TlSn2Br5 (I4/mcm), electron transport
functional: r2SCAN with spin–orbit coupling
peak τ-scaled power factor σS²/τ at 600 K under the constraint abs(S) ≥ 100 μV K⁻¹: 15 ×10¹⁰ W/(m K² s)

SrC2O2N2 (R3c), electron transport
functional: r2SCAN with spin–orbit coupling
maximum S²σ/τ at 300 K: 13 ×10¹⁰ W/(m K² s)
maximum S²σ/τ at 600 K: 14 ×10¹⁰ W/(m K² s)
maximum S²σ/τ at 900 K: 17 ×10¹⁰ W/(m K² s)

Sr2CaO3 (Fddd), electron transport
functional: r2SCAN with spin–orbit coupling
maximum S²σ/τ at 300 K: 11 ×10¹⁰ W/(m K² s)
maximum S²σ/τ at 600 K: 30 ×10¹⁰ W/(m K² s)
maximum S²σ/τ at 900 K: 51 ×10¹⁰ W/(m K² s)

SbSe (Imm2), electron transport
functional: HSE06 with spin–orbit coupling
peak τ-scaled power factor σS²/τ at 300 K under the constraint abs(S) ≥ 100 μV K⁻¹: 20 ×10¹⁰ W/(m K² s)

TiRhAs (F-43m), holes
functional: HSE06 with spin–orbit coupling
peak τ-scaled power factor σS²/τ at 300 K under the constraint abs(S) ≥ 100 μV K⁻¹: 16 ×10¹⁰ W/(m K² s)

InRhO3 (Pnma), p-type conduction
functional: HSE06 with spin–orbit coupling
maximum S²σ/τ at 300 K: 27 ×10¹⁰ W/(m K² s)
maximum S²σ/τ at 600 K: 42 ×10¹⁰ W/(m K² s)
maximum S²σ/τ at 900 K: 47 ×10¹⁰ W/(m K² s)

Cu2MgSiTe4 (I-42m), electron transport
functional: HSE06 with spin–orbit coupling
maximum S²σ/τ at 300 K: 6.8 ×10¹⁰ W/(m K² s)
maximum S²σ/τ at 600 K: 22 ×10¹⁰ W/(m K² s)
maximum S²σ/τ at 900 K: 36 ×10¹⁰ W/(m K² s)

CuBSe2 (C2/m), electron transport
functional: r2SCAN with spin–orbit coupling
remark: The undoped crystal's own electrons and holes change the coefficient by 10 μV/K or more up to 10²¹ per cm³ at 300 K, up to 10²¹ at 600 K and up to 10²¹ at 900 K, and the second set's often at heavier doping and lower temperature too. Those values, of which some even have their sign reversed, hang on the overlap, and on giving electrons and holes the same relaxation time. r2SCAN can close a real gap
maximum S²σ/τ at 300 K: 0.84 ×10¹⁰ W/(m K² s)
maximum S²σ/τ at 600 K: 2.2 ×10¹⁰ W/(m K² s)
maximum S²σ/τ at 900 K: 1.6 ×10¹⁰ W/(m K² s)

ordered Mg0.25Hg0.75Te (P-43m), p-type conduction
functional: HSE06 with spin–orbit coupling
maximum S²σ/τ at 300 K: 5.4 ×10¹⁰ W/(m K² s)
maximum S²σ/τ at 600 K: 15 ×10¹⁰ W/(m K² s)
maximum S²σ/τ at 900 K: 30 ×10¹⁰ W/(m K² s)

Sr3Mo2N6 (Imm2), p-type conduction
functional: HSE06 with spin–orbit coupling
maximum S²σ/τ at 300 K: 12 ×10¹⁰ W/(m K² s)
maximum S²σ/τ at 600 K: 22 ×10¹⁰ W/(m K² s)
maximum S²σ/τ at 900 K: 32 ×10¹⁰ W/(m K² s)

Ba3Sc2S6 (I4/mmm), electron transport
functional: r2SCAN with spin–orbit coupling
peak τ-scaled power factor σS²/τ at 900 K under the constraint abs(S) ≥ 100 μV K⁻¹: 15 ×10¹⁰ W/(m K² s)

Ga8BiAs7 (F-43m), p-type conduction
functional: r2SCAN with spin–orbit coupling
remark: The undoped crystal's own electrons and holes change the coefficient by 10 μV/K or more up to 10¹⁹ per cm³ at 300 K, up to 10¹⁹ at 600 K and up to 10²⁰ at 900 K, and the second set's often at heavier doping and lower temperature too. Those values, of which some even have their sign reversed, hang on the gap, and on giving electrons and holes the same relaxation time. r2SCAN can close a real gap
peak τ-scaled power factor σS²/τ at 600 K under the constraint abs(S) ≥ 100 μV K⁻¹: 13 ×10¹⁰ W/(m K² s)

Ba4O3 (P-43m), holes
functional: HSE06 with spin–orbit coupling
maximum S²σ/τ at 300 K: 15 ×10¹⁰ W/(m K² s)
maximum S²σ/τ at 600 K: 41 ×10¹⁰ W/(m K² s)
maximum S²σ/τ at 900 K: 61 ×10¹⁰ W/(m K² s)

VO(PO4) (P4/n), electrons
functional: r2SCAN with spin–orbit coupling
remark: The electrons are so heavy that they may hop rather than move in bands, which the calculation assumes
maximum S²σ/τ at 300 K: 11 ×10¹⁰ W/(m K² s)
maximum S²σ/τ at 600 K: 17 ×10¹⁰ W/(m K² s)
maximum S²σ/τ at 900 K: 16 ×10¹⁰ W/(m K² s)

Ca2ZnSb2 (Cmc2_1), p-type conduction
functional: r2SCAN with spin–orbit coupling
remark: The undoped crystal's own electrons and holes change the coefficient by 10 μV/K or more up to 10¹⁸ per cm³ at 600 K and up to 10¹⁹ at 900 K, and the second set's often at heavier doping and lower temperature too. Those values, of which some even have their sign reversed, hang on the gap, and on giving electrons and holes the same relaxation time. r2SCAN usually makes a gap too narrow. HSE06 gives these bands a gap of 0.49 eV
peak τ-scaled power factor σS²/τ at 300 K under the constraint abs(S) ≥ 100 μV K⁻¹: 3.2 ×10¹⁰ W/(m K² s)

CdZn4Te4S (Imm2), electron transport
functional: HSE06 with spin–orbit coupling
maximum S²σ/τ at 300 K: 1.4 ×10¹⁰ W/(m K² s)
maximum S²σ/τ at 600 K: 4.3 ×10¹⁰ W/(m K² s)
maximum S²σ/τ at 900 K: 10 ×10¹⁰ W/(m K² s)

Bi2OSe2 (P4/nmm), p-type conduction
functional: r2SCAN with spin–orbit coupling
remark: The undoped crystal's own electrons and holes change the coefficient by 10 μV/K or more up to 10¹⁹ per cm³ at 600 K and up to 10²⁰ at 900 K, and the second set's often at heavier doping and lower temperature too. Those values, of which some even have their sign reversed, hang on the gap, and on giving electrons and holes the same relaxation time. r2SCAN usually makes a gap too narrow. HSE06 gives these bands a gap of 0.48 eV
peak τ-scaled power factor σS²/τ at 300 K under the constraint abs(S) ≥ 100 μV K⁻¹: 12 ×10¹⁰ W/(m K² s)
peak τ-scaled power factor σS²/τ at 600 K under the constraint abs(S) ≥ 100 μV K⁻¹: 32 ×10¹⁰ W/(m K² s)

Ba3YScS6 (R-3c), holes
functional: r2SCAN with spin–orbit coupling
maximum S²σ/τ at 300 K: 12 ×10¹⁰ W/(m K² s)
maximum S²σ/τ at 600 K: 22 ×10¹⁰ W/(m K² s)
maximum S²σ/τ at 900 K: 28 ×10¹⁰ W/(m K² s)

Ca3MgO4 (Cmmm), electrons
functional: HSE06 with spin–orbit coupling
maximum S²σ/τ at 300 K: 8.5 ×10¹⁰ W/(m K² s)
maximum S²σ/τ at 600 K: 30 ×10¹⁰ W/(m K² s)
maximum S²σ/τ at 900 K: 60 ×10¹⁰ W/(m K² s)

AgGaTeSe (Cc), electron transport
functional: HSE06 with spin–orbit coupling
maximum S²σ/τ at 300 K: 1.3 ×10¹⁰ W/(m K² s)
maximum S²σ/τ at 600 K: 3.5 ×10¹⁰ W/(m K² s)
maximum S²σ/τ at 900 K: 6.2 ×10¹⁰ W/(m K² s)

MgGe2O5 (P-1), electron transport
functional: HSE06 with spin–orbit coupling
maximum S²σ/τ at 300 K: 2.4 ×10¹⁰ W/(m K² s)
maximum S²σ/τ at 600 K: 6.7 ×10¹⁰ W/(m K² s)
maximum S²σ/τ at 900 K: 12 ×10¹⁰ W/(m K² s)

ZnInGaTeS3 (P1), electron transport
functional: HSE06 with spin–orbit coupling
maximum S²σ/τ at 300 K: 2.1 ×10¹⁰ W/(m K² s)
maximum S²σ/τ at 600 K: 8.3 ×10¹⁰ W/(m K² s)
maximum S²σ/τ at 900 K: 18 ×10¹⁰ W/(m K² s)

GaTeCl (Pnnm), electron transport
functional: HSE06 with spin–orbit coupling
maximum S²σ/τ at 300 K: 17 ×10¹⁰ W/(m K² s)
maximum S²σ/τ at 600 K: 42 ×10¹⁰ W/(m K² s)
maximum S²σ/τ at 900 K: 65 ×10¹⁰ W/(m K² s)

AgHg2GaS4 (I-42m), electron transport
functional: r2SCAN with spin–orbit coupling
remark: The undoped crystal's own electrons and holes change the coefficient by 10 μV/K or more up to 10¹⁸ per cm³ at 900 K, and the second set's often at heavier doping and lower temperature too. Those values hang on the gap, and on giving electrons and holes the same relaxation time. r2SCAN usually makes a gap too narrow. HSE06 gives these bands a gap of 1.20 eV
maximum S²σ/τ at 300 K: 1.1 ×10¹⁰ W/(m K² s)
maximum S²σ/τ at 600 K: 3.2 ×10¹⁰ W/(m K² s)
maximum S²σ/τ at 900 K: 5.8 ×10¹⁰ W/(m K² s)